Calculations on TaNbS$_{4}$ (space group P3m1, No. 156) (superlattice, 2/2 stacking) with r²SCAN+D3(BJ) yield a mass per unit volume of 5.814 g/cc, an average nearest-neighbor distance ⟨d$_{NN}$⟩ of 2.468 Å, a cell length a of 3.346 Å, a lattice constant c of 23.69 Å, an average bond length from Ta to its 6 closest atoms of 2.465 Å and an average bond length from Nb to its 6 closest atoms of 2.470 Å.
Calculations on Cs$_{2}$Pm$_{2}$PaSe$_{6}$ (space group C2/m, No. 12) with r²SCAN+rVV10 yield a local magnetic moment on Pa excluding 4f moments of 0.96 μB.
Calculations on BaTiV$_{2}$O$_{8}$ (space group C2/m, No. 12) with DFT (r2SCAN) yield a frequency ω of the strongest infrared-active mode of 699 cm^-1, an integrated intensity of the strongest infrared absorption band of 3818 km/mol, a total IR intensity of 18945 km/mol and a highest LO frequency of the IR-active modes of 987 cm^-1.
With r²SCAN shifted to the HSE06 gap, we obtain for PbZr3O8 (space group I-42m) a direct absorption onset at α = 1 μm⁻¹ of 3.69 eV, a theoretical blueshift of the absorption onset from the bandgap of 0.10 eV, a direct absorption onset at α = 10 μm⁻¹ of 4.03 eV, a direct absorption coefficient at 589 nm of 0.00 per μm and an ideal solar cell efficiency for a 0.5 μm thick absorber with direct absorption only of 0.6 %.
Calculations on Sr$_{2}$Pt$_{3}$AgSb$_{4}$ (space group P$\bar{4}$m2, No. 115) with DFT (r2SCAN) yield a worst-axis ρ$_{0λ}$ of 35.1 ×10⁻¹⁶ Ω m².
With DFT (r2SCAN), we obtain for Mn4GeSiC2 (space group P-6m2) a density of electronic states at ε$_{F}$ of 0.078 per eV per atom.
Calculations on the Mössbauer signal from 119Sn nuclei in ScPdSn (space group P$\bar{6}$2m, No. 189) with DFT (r2SCAN) yield an isomeric shift of Sn referred to CaSnO$_{3}$ or SnO$_{2}$ of 1.69 mm/s, a quadrupole splitting ΔE$_{Q}$ of Sn of 0.96 mm/s, a Sn-site V$_{zz}$ of -10.3 ×10²¹ V/m² and an EFG asymmetry (Sn) of 0.89.
With DFT (r2SCAN), we obtain for trigonal Rb$_{2}$GeF$_{6}$ an elastic stiffness constant C$_{11}$ of 59.9 GPa, an elastic stiffness constant C$_{12}$ of 22.7 GPa, an elastic stiffness constant C$_{13}$ of 16.9 GPa, an elastic stiffness constant C$_{33}$ of 44.2 GPa, an elastic stiffness constant C$_{44}$ of 13.3 GPa and an elastic stiffness constant C$_{14}$ of -4.6 GPa.